We ran DFT-r2SCAN on cubic Ti₆In₂O [Fm3̄m] and found that its unit cell volume is 577.8 Å³ and its number of formula units Z is 4.

We ran DFT-r2SCAN on tetragonal Sr₈Ti₇SiO₂₄ [P4/m] and found that its unit cell volume (40 atoms) is 466.0 Å³.

When MnPSe3 [R-3] is calculated with r2SCANh, the unit cell volume (hexagonal axes) is 744.3 Å³, the number of formula units Z is 6 and the volume per atom is 24.81 Å³.

When tetragonal TaSbS₅ [I4mm] is calculated with DFT-PBE, the unit cell volume (14 atoms) is 496.3 Å³.

When Ta4SnC2As [P-6m2] is calculated with DFT-PBEsol, the unit cell volume is 117.5 Å³, the number of atoms in the cell is 8 and the volume per atom is 14.69 Å³.

When orthorhombic ZnPb₃S₃Se [Amm2] is calculated with DFT-HSE06, the unit cell volume (16 atoms) is 401.3 Å³.

When orthorhombic Ru₂PtAgAl₆ [Amm2] is calculated with HISS, the unit cell volume (Z = 2) is 281.6 Å³.

When rhombohedral Sr₂HgI₄ [R3̄m] is calculated with optB86b-vdW, the unit cell volume (hexagonal axes) is 950.2 Å³ and the number of formula units Z is 3.